Calculated properties

compound & symmetry & case & functional & remark & result \\
\hline
orthorhombic germanium disulphide & Fdd2, No. 43 & - & r2SCAN+rVV10 and r2SCAN & signs depend on the cell's orientation & piezoelectric coefficient e15 -0.03 C/m2; piezoelectric coefficient e24 -0.07 C/m2; piezoelectric coefficient e31 -0.13 C/m2; piezoelectric coefficient e32 0.04 C/m2; piezoelectric coefficient e33 -0.07 C/m2 \\
Bi3Fe2La7 & Cmmm, No. 65 & - & r2SCAN+rVV10 & - & average partial charge on lanthanum by Bader partitioning 1.01 e; average partial charge on iron by Bader partitioning -1.13 e; average partial charge on bismuth by Bader partitioning -1.61 e \\
C2GaNb4 & P6_3/mmc, No. 194 & - & r²SCAN & - & volume per atom 14.3 Å³/atom \\
Ga2(HPO3)3·4H2O & P21 & - & r²SCAN & - & energy above the convex hull 3 meV atom⁻¹; E_coh 4.22 eV/atom; density 2.57 g/cm³ \\
CaScY2 & R3m, No. 160 & - & r²SCAN & - & Vzz(Ca) -3.38 ×10²¹ V/m²; asymmetry parameter of the electric field gradient at Ca 0.00; magnitude of the Ca quadrupole coupling constant 3.34 MHz; Ca NQR frequency ν_NQR (highest line) 0.715 MHz; Vzz(Sc) 0.52 ×10²¹ V/m²; asymmetry parameter of the electric field gradient at Sc 0.00 \\
C18H17N3O & P21 & - & r2SCAN+rVV10 & - & calculated minimum direct band gap 2.92 eV \\
Nb2V & Cmmm, No. 65 & - & PBEsol & - & lowest q = 0 optical phonon frequency ν_opt (minus sign if imaginary) 118.3 cm⁻¹ \\
BeCl4Rb2 & P2_1/m, No. 11 & - & r2SCAN+rVV10 & - & effective mass of electrons 0.43 m₀ \\
Ba3Se2S & Immm & - & r2SCAN+rVV10 & - & ΔEf -2.41 eV/atom \\
film of cubic CaF2(110) on rhombohedral RbDyO2(10-14), coincidence cell 4 & - & - & r2SCAN+rVV10 & - & ideal work of separation (W_sep) 1.01 J m⁻²; shortest interfacial contact distance 2.32 Å; interface dipole (ID) 0.608 eV \\
alpha-quartz silicon(IV) oxide & - & (Mg_Si–Li_i) defect complex & HSE06 & shallow levels aren't counted & most negative stable charge state -1 e \\
Ca2CdPt2 & Immm, No. 71 & - & r²SCAN & - & shear modulus μ 31.1 GPa; Young's modulus E 82.8 GPa; Poisson's ratio 0.33; density 8.69 g/cm³; bulk modulus 78.0 GPa; elastic anisotropy (universal index) 0.38 \\